With DD-RSH-CAM, we obtain for K2AgBr7 (I4/mmm) a calculated band gap of 1.39 eV.
With r2SCAN + spin-orbit coupling, we obtain for Nb3S5 (P1, No. 1) (remark: The undoped crystal's own electrons and holes change the coefficient by 10 μV/K or more up to 10²⁰ per cm³ at 300 K, up to 10²⁰ at 600 K and up to 10²¹ at 900 K, and the second set's often at heavier doping and lower temperature too. Those values hang on the overlap, and on giving electrons and holes the same relaxation time. r2SCAN can close a real gap. HSE06 gives these bands no gap) a undoped Seebeck coefficient with scattering by density of states (300 K) of 36 μV/K, a undoped Seebeck coefficient with scattering by density of states (600 K) of 49 μV/K and a undoped Seebeck coefficient with scattering by density of states (900 K) of 55 μV/K.
With r2SCAN, we obtain for PdPt5P (P4/mmm) a field gradient Vzz (P) of 0.81 ×10²¹ V/m² and a field gradient's asymmetry (P) of 0.00.
Calculations on Cs2Tl3InI6 (C2/m, No. 12) with r2SCAN+rVV10 yield a mean Bader basin volume (Cs) of 40.5 Å³, a mean Bader basin volume (Tl) of 34.9 Å³, a mean Bader basin volume (In) of 35.3 Å³ and a mean Bader basin volume (I) of 54.9 Å³.
Calculations on AlSeCl (C2/m, No. 12) with r2SCAN+rVV10 yield a nearest neighbours (Al–Cl) of 2.10 Å and a nearest neighbours (Al–Se) of 2.42 Å.
With r2SCAN+rVV10, we obtain for Na2CaOsCl8 (P2/m, No. 10) an energy of formation of -1.65 eV/atom.
With r2SCAN, we obtain for lanthanum sesquicarbide(211) surface (I-43d, No. 220) (terminated by La over C and C) a work function of 2.20 eV.
With r2SCAN+rVV10, we obtain for Zr2VTe4 (C2/m, No. 12) an elastic constant (C11) of 117 GPa, an elastic constant (C12) of 29.0 GPa, an elastic constant (C13) of 29.4 GPa, an elastic constant (C22) of 102 GPa, an elastic constant (C23) of 40.0 GPa and an elastic constant (C33) of 102 GPa.
With r2SCAN, we obtain for CoGaV3Se8 (R3m, No. 160) a net moment of 0.00 μB/atom.
With r2SCAN, we obtain for CoNi3Ga4 (I4/mmm, No. 139) (remark: metallic, and in good metals electrons carry most of the heat) a bulk over shear modulus of 2.65, a longitudinal sound speed of 5.39 km/s, a transverse sound speed of 2.70 km/s, a mean sound speed of 3.03 km/s, a Debye temperature of 394 K and a minimum lattice thermal conductivity of 1.1 W/(m K).
With r2SCAN, we obtain for Sc4SbAsTe2 (P2/m, No. 10) a states at the Fermi level of 0.52 per eV per atom.
With r2SCAN+rVV10 with HSE06 band edges, we obtain for Ag on the In site (Ag_{In}) in AgIn2AsS2 (I-4m2, No. 119) (remark: further charges may be stable) a unpaired electrons (charge -1) of 1.
With r2SCAN+rVV10, we obtain for TiPtBi (R-3m, No. 166) a volume of 23.2 Å³/atom.
With r2SCAN, we obtain for Y2O2(CO3) (Ama2) an energy above hull of 34 meV/atom, a cohesive energy of 6.81 eV/atom and a density of 4.62 g/cm³.
Calculations on RaThAs2 (R-3m, No. 166) with r2SCAN+rVV10 yield a mean electron mass of 0.29 m_e.
Calculations on tungsten diselenide(11-20) surface (R3m, No. 160) with r2SCAN+rVV10 yield a surface energy of 1.52 J/m2.
Calculations on platinum cobaltate (R-3m, No. 166) with r2SCAN+U yield a highest mode slope of 3.9 cm-1/GPa, a highest mode Gruneisen parameter of 1.34, a least Gruneisen parameter of modes from 50 cm-1 of 0.5 and a bulk modulus of 254 GPa.
With r2SCAN, we obtain for Nb14WRh (Cmmm, No. 65) a resistivity times mean free path along worst axis of 10.4 ×10⁻¹⁶ Ω m².
With r2SCAN, we obtain for RhPt3Cu2 (P4/mmm, No. 123) a colour CIELAB (L*) of 86, a colour CIELAB (a*) of 1, a colour CIELAB (b*) of 3 and a colour CIELAB (C*) of 4.
Calculations on cesium tetrafluoroaluminate (Pnma, No. 62) with r2SCAN yield a mean Bader charge (Cs) of 0.94 e, a mean Bader charge (Al) of 2.64 e and a mean Bader charge (F) of -0.90 e.
Calculations on Zr3Sc on amorphous ZrO2 with r2SCAN with HSE06 band edges (remark: a learned potential made the glass; doubtful) yield a hole barrier of 4.246 eV.
Calculations on KYS2 (R-3m, No. 166) with r2SCAN+rVV10 yield a hole mass (in the ab plane) of 0.64 m_e and a hole mass (along c) of 3.7 m_e.
With r2SCAN with HSE06 band edges, we obtain for interstitial O (O_{i}) in yttrium carbonate (I213, No. 199) a unpaired electrons (charge +2) of 0.00, a unpaired electrons (charge +1) of 1, a unpaired electrons (charge 0) of 0.00 and a unpaired electrons (charge -2) of 0.00.
Calculations on the (112) surface of MgZnS2 (P-4m2) with r2SCAN (remark: on (112), next to S and Zn) yield a barrier to splitting adsorbed H2 in r2SCAN of 1.29 eV, a barrier to splitting gaseous H2 in r2SCAN of 1.137 eV, an energy of H2's fragments side by side in r2SCAN of 0.84 eV and a transition-state energy for splitting H2 in r2SCAN of 1.14 eV.